Computed values

wurtzite GaN
functional: optB88-vdW
unit cell volume (Z = 2): 47.38 Å³

Lu<sub>2</sub>MgTaO<sub>5</sub>N (Pc, #7)
functional: r²SCANh
unit cell volume (20 atoms): 231.8 Å³

Ga<sub>4</sub>P<sub>3</sub>As (P3m1, #156)
functional: GFN1-xTB (tight binding)
volume of the conventional unit cell: 182.9 Å³
number of atoms in the cell: 8
volume per atom: 22.86 Å³

BaCdV<sub>2</sub>O<sub>7</sub> (Pnma, #62)
functional: r2SCAN
unit cell volume (Z = 4): 653.0 Å³

LaBi<sub>3</sub>O<sub>8</sub> (Cm, #8)
functional: PBEsol
volume of the conventional unit cell: 356.6 Å³
number of atoms in the cell: 24
volume per atom: 14.86 Å³

Co<sub>4</sub>Ni (P6<sub>3</sub>/mmc, #194)
functional: r2SCAN
volume of the unit cell (Z = 8): 424.8 Å³
volume per atom: 10.62 Å³

NbNSe (R-3m, #166)
functional: r²SCAN+rVV10
volume of the unit cell (hexagonal axes, 18 atoms): 298.4 Å³

B2 CoAl
functional: HSEsol
conventional cell volume: 21.71 Å³
number of atoms in the cell: 2

La2Ni3Ga (P63/mmc)
functional: PBEsol
conventional cell volume: 234.1 Å³
number of atoms in the cell: 12

Ga<sub>2</sub>Ti<sub>7</sub>O<sub>6</sub> (C2/m, #12)
functional: r2SCAN
cell volume V: 354.6 Å³
number of formula units Z: 2
volume per atom: 11.82 Å³

MgPd<sub>5</sub>Te<sub>4</sub> (C2, #5)
functional: PBEsol
volume of the conventional unit cell (20 atoms): 428.0 Å³

Zn₆SeSTe₄ (#143)
functional: SevenNet-l3i5 (machine-learned potential)
unit cell volume (Z = 1): 323.6 Å³

PbCaV<sub>2</sub>O<sub>6</sub> (P4/mmm, #123)
functional: PBE
unit cell volume: 114.4 Å³
number of formula units Z: 1

ZrBeC (P-6m2, #187)
functional: r2SCAN
cell volume V (3 atoms): 31.23 Å³

Na<sub>3</sub>Ir<sub>3</sub>Se<sub>5</sub>S (Cm, #8)
functional: HSE06
unit-cell volume (Z = 2): 480.4 Å³
volume per atom: 20.02 Å³

monoclinic ZnAs<sub>2</sub>
functional: r²SCAN-L
unit cell volume: 570.5 Å³
number of formula units Z: 8

AuCo<sub>2</sub>NiSn<sub>4</sub> (P2/m, #10)
functional: PET-OMat-S (machine-learned potential)
volume of the unit cell: 149.3 Å³
number of formula units Z: 1

SnPb<sub>3</sub>Se<sub>3</sub>Te (R3m, #160)
functional: MACE-MPA-0 (machine-learned potential)
cell volume V (hexagonal axes, Z = 3): 804.4 Å³

Fe<sub>4</sub>Co (Fmmm, #69)
functional: MEAM (force field)
cell volume: 232.0 Å³
number of formula units Z: 4

geikielite (MgTiO<sub>3</sub>)
functional: revTPSS
volume of the unit cell (hexagonal axes, Z = 6): 309.9 Å³

Ge<sub>3</sub>As<sub>4</sub> (P-43m, #215)
functional: r2SCAN
conventional cell volume (7 atoms): 163.0 Å³
volume per atom: 23.29 Å³

CaAs<sub>2</sub>O<sub>6</sub> (P-31m, #162)
functional: r2SCAN
cell volume (9 atoms): 103.4 Å³

RuCoSi<sub>4</sub> (R-3m, #166)
functional: PBE
unit cell volume (hexagonal axes, Z = 3): 251.8 Å³

In2AlGaP3As (Amm2)
functional: r2SCAN
unit cell volume (16 atoms): 376.3 Å³